Ag(C6H6)(ClO4) (space group Cmcm, no. 63) / r2SCAN+rVV10 / magnetic moment 0.00 μB/formula unit
FeNiAs2 (space group Pmma) / r²SCAN / magnetic moment 0.00 μB/formula unit
monoclinic LuAM / r2SCAN+rVV10 / magnetic moment 0.00 μB/formula unit
europium disilicide (EuSi2) (space group P6/mmm, no. 191) / r²SCAN / magnetic moment 0.00 μB/formula unit
CuSn3O4 (space group I4mm, no. 107) / HSE06+D3(BJ) (remark: not the ground state) / magnetic moment 1.00 μB/formula unit
Cs2CaLu4Te8 (space group Pmma, no. 51) / r2SCAN+rVV10 / magnetic moment 0.00 μB/formula unit
Ba2MnSiO6 (space group C2/c, no. 15) / r2SCAN+U (remark: the magnetic order is undecided) / magnetic moment 3.0 μB/formula unit
MgAu2P2S6 (space group C2/m, no. 12) / r2SCANh / magnetic moment 0.00 μB/formula unit